Crystal, Symmetry, Method, Bulk modulus K [GPa]
Na2B2O4(OH)4·6H2O, P-1, r²SCAN+rVV10, 33